DFT results

Sc₄Ru₅Al in P4/mmm, No. 123 by r²SCAN => spin polarization at the Fermi level -8 %
Bi₂Si₃O₉ in P6₃/m, No. 176, V_Bi by HSE => (1-/3-) thermodynamic transition level above the valence band edge 1.80 eV, (1-/3-) thermodynamic transition level below the conduction band edge 3.29 eV
Mo₂RhNi in I4/mmm, No. 139, (100) facet, 5.6 Å thick film by rMS-RPBEl (remark: doubtful: it includes the strain energy of another functional's geometry) => surface energy 2.93 J/m²
Ni₂CuAl in Pmmm, No. 47, (110) facet, 6.2 Å thick film by optPBE-vdW => E_vac − EF 4.95 eV
BiWSbO6 in C2 by HSE => calculated smallest direct gap 2.51 eV
Na₂Sc₂PaS₆ in C2/m, No. 12 by r²SCAN => energy above hull (E_hull) 29 meV atom⁻¹, cohesive energy per atom 5.08 eV/atom, crystallographic density Dx 3.62 g cm⁻³, formation energy E_f calculated with spin–orbit coupling (SOC) -1.962 eV/atom
NbFePd₄ in Cmmm, No. 65 by r²SCAN => bulk elastic modulus 180 GPa
LaY4Sb5 in Immm by r2SCAN+rVV10 => modulus of rigidity (G) 38.8 GPa, Young modulus 96.7 GPa, ν 0.25, crystallographic density Dx 5.99 g cm⁻³, bulk modulus (K) 63.7 GPa, elastic anisotropy index Aᵁ 1.2